PET-OMAD-S (machine-learned potential) predicts that Mo2Zn2C (P6_3/mmc) has a unit cell volume (Z = 2) of 140.0 Å³ and a volume per atom of 14.00 Å³. MACE-MPA-0 (machine-learned potential) predicts that CdIn2GeAs4 (I-42m) has a unit cell volume of 449.7 Å³, a number of formula units Z of 2 and a volume per atom of 28.11 Å³. r²SCAN+U predicts that Rb3UO4 (Cmmm) has a unit cell volume (Z = 2) of 320.5 Å³ and a volume per atom of 20.03 Å³. PBEsol gives Ni5As (Cmmm) a unit cell volume (12 atoms) of 129.6 Å³ and a volume per atom of 10.80 Å³.